Simulation summary

[r2SCAN meta-GGA] La3BeAlS7 (P63): vibrational entropy S_vib at T = 50 K = 35 J/(mol K), vibrational entropy S_vib at T = 100 K = 109 J/(mol K), vibrational entropy S_vib at T = 200 K = 247 J/(mol K), vibrational entropy S_vib at T = 298 K = 348 J/(mol K), vibrational entropy S_vib at T = 600 K = 545 J/(mol K), vibrational entropy S_vib at T = 1000 K = 695 J/(mol K)
[r2SCAN meta-GGA] lanthanum nickel silicide LaNi3Si2 (P63/mmc): energy above the ground-state hull = 29 meV/atom, cohesive energy of the solid = 5.22 eV per atom, density of states at the Fermi energy = 0.60 per eV per atom, bare linear specific-heat coefficient γ_b = 8.52 mJ/(mol K²), density = 6.67 g/cm^3
[r2SCAN meta-GGA] calcium palladium platinum silicide CaPdPt2Si2 (P-3m1): energy above the ground-state hull = 39 meV/atom, cohesive energy of the solid = 5.39 eV per atom, density of states at the Fermi energy = 0.34 per eV per atom, bare linear specific-heat coefficient γ_b = 4.80 mJ/(mol K²), density = 9.42 g/cm^3, formation energy with SOC = -0.897 eV per atom
[r2SCAN meta-GGA] magnesium cadmium sulfide MgCdS2 (P-4m2): vibrational entropy S_vib at T = 50 K = 16.4 J/(mol K), vibrational entropy S_vib at T = 100 K = 42.4 J/(mol K), vibrational entropy S_vib at T = 200 K = 88.4 J/(mol K), vibrational entropy S_vib at T = 298 K = 122.8 J/(mol K), vibrational entropy S_vib at T = 600 K = 188.8 J/(mol K), vibrational entropy S_vib at T = 1000 K = 238.8 J/(mol K)
[ab initio molecular dynamics (r²SCAN, at a learned potential's melting point)] dysprosium nickel germanide DyNiGe3 (Cmmm): latent heat of fusion (AIMD) = 146.0 kJ/mol, volume expansion on melting ΔV/V_s = 7.3 %, mean atomic volume of the crystal at the computed melting point from first-principles molecular dynamics = 18.67 A^3/atom, density ρ in the molten state at the predicted melting temperature (ab initio MD) = 7.28 g/cm^3, average atomic diffusion coefficient in the melt at the calculated melting point (AIMD) = 1.3 10⁻⁵ cm²/s, electronic DOS at E_F of the melt from ab initio molecular dynamics at the calculated melting temperature = 0.47 per eV and atom
[r²SCAN+U] nickel protactinium ruthenium oxide Ni2PaRuO8 (Cmmm): energy above the ground-state hull = 82 meV/atom, density of states at the Fermi energy = 0.18 per eV per atom, bare linear specific-heat coefficient γ_b = 5.0 mJ/(mol K²), density = 7.02 g/cm^3, formation energy with SOC = -1.850 eV per atom
[PBEsol+DMFT] titanium oxide Ti4O5 (I4/m), (001) facet, 6.2 Å film: Sommerfeld constant = 20.682 mJ/(mol K²)
[r²SCAN, harmonic, at constant volume] silver palladium sulfide AgPd3S4 (P42/m): constant-volume heat capacity at 298 K (r2SCAN, harmonic approximation) = 179.2 J/(mol K)
[r2SCAN meta-GGA] intermetallic Ni5CuGa3 (P63/mcm): energy above the ground-state hull = 35 meV/atom, cohesive energy of the solid = 4.25 eV per atom, density of states at the Fermi energy = 0.48 per eV per atom, bare linear specific-heat coefficient γ_b = 10.08 mJ/(mol K²), density = 9.00 g/cm^3
[r2SCAN meta-GGA] intermetallic Ba3RhIn (Pm): energy above the ground-state hull = 52 meV/atom, cohesive energy of the solid = 3.11 eV per atom, density of states at the Fermi energy = 0.74 per eV per atom, bare linear specific-heat coefficient γ_b = 8.75 mJ/(mol K²), density = 5.18 g/cm^3
[r²SCAN, harmonic] double perovskite Ba2NbO6Sc: upper-to-lower edge frequency ratio of the lowest phonon band gap (r2SCAN, 1 if no gap) = 1.06, vibrational zero-point energy at the r²SCAN level = 55.7 meV/atom, vibrational contribution to the entropy at 298 K using the r²SCAN functional = 231 J/(mol K), r2SCAN octahedral tilt mode frequency (negative if imaginary) = 109 cm-1
[r2SCAN meta-GGA] spinel trinickel tetrasulfide (Ni3S4): energy above the ground-state hull = 0.0 meV/atom, cohesive energy of the solid = 4.17 eV per atom, density of states at the Fermi energy = 0.41 per eV per atom, bare linear specific-heat coefficient γ_b = 6.72 mJ/(mol K²), density = 4.84 g/cm^3; vs measured: density 4.77 g/cm³ (polydymite)
[r2SCAN meta-GGA] intermetallic La2Ni3Ga6 (P-62m): energy above the ground-state hull = 119 meV/atom, cohesive energy of the solid = 4.05 eV per atom, density of states at the Fermi energy = 0.52 per eV per atom, bare linear specific-heat coefficient γ_b = 13.5 mJ/(mol K²), density = 7.20 g/cm^3
[a learned potential, harmonic, at constant volume, without any electrons' part, on a structure that the potential relaxed and DFT didn't] gallium aluminum titanium oxide GaAlTiO5 (Amm2): MLIP harmonic C_V(298 K) = 140.0 J/(mol K)
[r2SCAN meta-GGA] aluminum chromium sulfide Al3CrS6 (R3): vibrational entropy S_vib at T = 50 K = 8 J/(mol K), vibrational entropy S_vib at T = 100 K = 44 J/(mol K), vibrational entropy S_vib at T = 200 K = 141 J/(mol K), vibrational entropy S_vib at T = 298 K = 221 J/(mol K), vibrational entropy S_vib at T = 600 K = 381 J/(mol K), vibrational entropy S_vib at T = 1000 K = 506 J/(mol K)
[r²SCAN, harmonic, at constant volume] Ba2Ni7S2Sb8Sc8 (P-4m2): constant-volume heat capacity at 298 K (r2SCAN, harmonic approximation) = 632 J/(mol K)